Within r2SCAN+rVV10, amorphous B:H (30 at.% H, mass density 2.133 g cm⁻³) (remark: a learned potential made the glass; the glass is under strong stress; the alloy has partly unmixed; this method failed its lab check; its conductivities tend to be low) is found to have a κAF(600 K) of 1.56 W/m-K.
amorphous zinc gallium oxide (Ga/(Zn+Ga) = 0.48) was studied in r2SCAN+rVV10 (remark: a learned potential made the glass; this method failed its lab check; its conductivities tend to be low), where its κAF(600 K) equals 0.878 W/m-K.